Calculated properties

## ordered Ga0.625Al0.375As (R3m)
r2SCAN meta-GGA results
remark: without LO-TO splitting
highest zone-center phonon frequency: 386 cm-1